Simulation summary

CeVO4 [I41/amd]; rVV10; formation enthalpy: -3.17 eV per atom
fcc Pd (100) on top of orthorhombic Sb$_{2}$Se$_{3}$ (100); r2SCAN+rVV10 (remark: this method failed a lab check: work of separation); ideal work of separation: 2.28 J/m²
trigonal barium metatantalate (BaTa$_{2}$O$_{6}$) [P-31m], +3% biaxial strain in the (11-20) plane; hybrid DFT (HSE06); computed smallest valence-to-conduction band gap at the same k-point: 6.038 eV [measured: unstrained BaTa2O6 (tetragonal, P4/mbm): band gap 3.8 eV]
hexagonal CaCuAl [P-6m2]; AM05 (remark: doubtful: it includes the strain energy of another functional's geometry); formation enthalpy: -0.10 eV per atom
trigonal TlPt$_{2}$Se$_{3}$ [P-3m1], As$_{\mathrm{Se}}$ center; r2SCAN with HSE06 band edges; emission linewidth at 300 K for electron capture by the 0 charge state: 0.17 eV
orthorhombic KBi$_{2}$CuS$_{4}$ [Cmc2$_{1}$]; DFT (r2SCAN); elastic stiffness C44: 16.8 GPa; elastic stiffness C55: 17.3 GPa; elastic stiffness C66: 27.2 GPa
cubic Ba$_{2}$GaNbO$_{6}$ [Fm-3m], N$_{\mathrm{O}}$ center; hybrid DFT (HSE06); E(+/0) - E$_{VBM}$: 1.41 eV; E$_{CBM}$ - E(+/0): 3.40 eV; E(0/-) - E$_{VBM}$: 1.60 eV; E$_{CBM}$ - E(0/-): 3.21 eV
monoclinic VS$_{3}$O$_{9}$ [Cc]; r2SCAN+U and HSE06; elastic stiffness C46: -5.6 GPa
rhombohedral Ba$_{2}$SrW$_{2}$O$_{9}$ [R-3m]; MACE-MPA-0+D3(BJ) (machine-learned potential); B$_{0}$: 103 GPa
Rh2InGa [P4/mmm]; DFT (r2SCAN); ρλ along the worst axis: 16.1 ×10⁻¹⁶ Ω m²
orthorhombic Cd$_{11}$In [Amm2]; r2SCAN, with independent particles; optical constant k of the film at 193 nm: 1.38; real part of the film's complex refractive index at 193 nm: 0.14
MnFeAl$_{2}$, (110)-oriented film, about 8 Å thick, with In for the outermost Al; hybrid DFT (HSE06); total magnetic moment per atom: 1.49 Bohr magnetons per atom
CaScPd2As2 [P63/mmc]; DFT (r2SCAN); principal EFG component V$_{zz}$ at the Ca site: -0.02 ×10²¹ V/m²; principal EFG component V$_{zz}$ at the Sc site: 2.34 ×10²¹ V/m²; electric field gradient asymmetry η at the scandium nucleus: 0.00; abs(C$_{Q}$) for Sc: 12.5 MHz; highest zero-field quadrupole resonance frequency of the Sc nuclei: 2.67 MHz; principal EFG component V$_{zz}$ at the As site: 2.47 ×10²¹ V/m²
Th(NO3)2(OH)2·2H2O [C2/c]; r2SCAN+rVV10; mean atoms-in-molecules (AIM) charge on Th: 2.92 e; mean atoms-in-molecules (AIM) charge on N: 0.90 e; mean atoms-in-molecules (AIM) charge on H: 0.63 e; mean atoms-in-molecules (AIM) charge on O: -0.85 e
Ta4Co5As5 [I-4]; r2SCAN + spin-orbit coupling; r2SCAN gap with SOC: 1.34 eV
orthorhombic Fr₄I₃Cl [Cmmm, No. 65]; hybrid DFT (HSE06); computed E$_{gap}$: 4.50 eV